- Rb in I4/mmm, #139: SevenNet-0 (machine-learned potential) (remark: doubtful: the result may have an error that comes from the set-up or the analysis) unit cell volume (2 atoms) 205.0 Å³
- Nb5 Se4 in I4/m, #87: r2SCAN cell volume (18 atoms) 341.1 Å³